{"compound": "tetragonal MgSe (magnesium selenide)", "space_group": "#136", "method": "r2SCAN+rVV10 shifted to the HSE06 gap", "onset of direct absorption at 1 per μm [eV]": 3.75, "calculated onset above band gap [eV]": 0.11, "onset of direct absorption at 10 per μm [eV]": 4.92, "direct absorption at 589 nm [per μm]": 0.00, "efficiency of an ideal solar cell 0.5 μm thick by direct absorption [%]": 0.4}
{"compound": "orthorhombic Y2GaSbO7", "space_group": "#74", "method": "r²SCAN", "elastic constant (C11) [GPa]": 334, "elastic constant (C12) [GPa]": 134, "elastic constant (C13) [GPa]": 123, "elastic constant (C22) [GPa]": 329, "elastic constant (C23) [GPa]": 104, "elastic constant (C33) [GPa]": 342}
{"compound": "triclinic C24H12B2N4S4", "space_group": "#2", "method": "r2SCAN+rVV10", "electron mass (at 7° from c) [m_e]": 0.84, "electron mass (at 15° from [11−1]) [m_e]": 7.7}
{"compound": "tetragonal Ta5VW4", "space_group": "#123", "method": "r²SCAN", "net magnetic moment [μB per atom]": 0.00}
{"compound": "monoclinic Pb5SeTe4", "space_group": "#12", "method": "r²SCAN", "calculated band gap [eV]": 0.99}
{"compound": "cubic Ba2MgRuO6", "space_group": "#225", "method": "r²SCAN", "magnetisation [T]": 0.18, "spin polarisation at Fermi level [%]": 100}
{"compound": "rhombohedral MgCr3VS8", "space_group": "#160", "method": "r²SCAN", "bulk modulus [GPa]": 66}
{"compound": "Mg2Cu3Si", "space_group": "P63/mmc", "method": "r²SCAN", "electron phonon coupling lambda": 0.20, "three lowest branches share of lambda [%]": 10, "superconducting temperature [K]": 0.00, "superconducting temperature anisotropic [K]": 0.00, "Sommerfeld coefficient with phonon enhancement [mJ/(K² mol of formula units)]": 3.6, "states of both spins at Fermi level [per eV per atom]": 0.21}
{"compound": "Cu3Au-type MnPt3", "method": "LDA", "lowest optical phonon at the zone centre (negative if imaginary) [cm⁻¹]": 126.3}
{"compound": "trigonal CaRu2O6", "space_group": "#162", "method": "r²SCAN", "bulk modulus [GPa]": 109}
{"compound": "orthorhombic HfCrMn", "space_group": "#74", "method": "r²SCAN", "unscreened plasma energy of free electrons [eV]": 3.36, "least unscreened plasma energy over polarisations [eV]": 3.03, "lowest plasmon [eV]": 8.78, "sunlight absorbed by an opaque piece [%]": 42, "daylight through a 10 nm film [%]": 20, "width of hyperbolic range [eV]": 0.00}
{"compound": "trigonal K3GdSb2O6", "space_group": "#164", "method": "r²SCAN", "energy above hull [meV/atom]": 0.0, "cohesive energy [eV/atom]": 4.54, "density [g/cm³]": 4.46, "formation energy with spin-orbit coupling [eV/atom]": -2.144}
{"compound": "full-Heusler Pd2MnGe", "method": "r²SCAN", "site moments (Pd) [μB]": 0.09, "site moments (Mn) [μB]": 4.11, "site moments (Ge) [μB]": -0.05}
{"compound": "orthorhombic Ti2AuZn6", "space_group": "#65", "method": "r²SCAN", "sizes of spin moments (with spin-orbit coupling, Ti) [μB]": 0.35}
{"compound": "NaGaPaCl6", "space_group": "P-31c", "method": "r2SCAN+rVV10 shifted to the HSE06 gap", "onset of direct absorption at 1 per μm [eV]": 4.63, "calculated onset above band gap [eV]": 1.25, "onset of direct absorption at 10 per μm [eV]": 5.40, "direct absorption at 589 nm [per μm]": 0.00, "efficiency of an ideal solar cell 0.5 μm thick by direct absorption [%]": 0.4}
{"compound": "rhombohedral V4Re", "space_group": "#166", "method": "r²SCAN", "reflectance (450 nm) [%]": 54, "reflectance (550 nm) [%]": 55, "reflectance (633 nm) [%]": 57, "reflectance (650 nm) [%]": 57}